Calculated properties

Task: estimate the r²SCAN result for FeCoB2 (Pmc21).
Answer: mean linear thermal expansion at 300 K in the full quasi-harmonic approximation by r2SCAN 9.4 10⁻⁶/K and share of the positive part of the expansion at 300 K that modes with a negative Grüneisen parameter cancel, by r2SCAN 0.00 %

Q: What does r²SCAN give for zinc-blende MnSe (F-43m, no. 216)?
A: The mean linear thermal expansion at 300 K in the full quasi-harmonic approximation by r2SCAN is 3.1 10⁻⁶/K and the share of the positive part of the expansion at 300 K that modes with a negative Grüneisen parameter cancel, by r2SCAN is 68 %.

Q: What does r²SCAN give for Ra4Re6O19 (I23)?
A: The mean linear thermal expansion at 300 K in the full quasi-harmonic approximation by r2SCAN is 5.7 10⁻⁶/K, the share of the positive part of the expansion at 300 K that modes with a negative Grüneisen parameter cancel, by r2SCAN is 0.00 % and the estimated high-temperature thermal pressure coefficient by r2SCAN is 2.87 MPa/K.